With DFT-r2SCAN, we obtain for HfTiZnN in Cmcm a unit-cell volume of 218.4 Å³ and a number of formula units Z of 4. Calculations on ZrWGeS6 in P3m1, No. 156 with DFT (LDA) yield a unit-cell volume of 164.8 Å³, a number of atoms in the cell of 9 and a volume per atom of 18.31 Å³. With MACE-MPA-0 (machine-learned potential), we obtain for Hf3VAl2C2 in P3m1, No. 156 a unit-cell volume (8 atoms) of 123.9 Å³. With DFT-PBE, we obtain for RbNbO3 in P-1, No. 2 a unit-cell volume of 363.4 Å³ and a number of atoms in the cell of 20.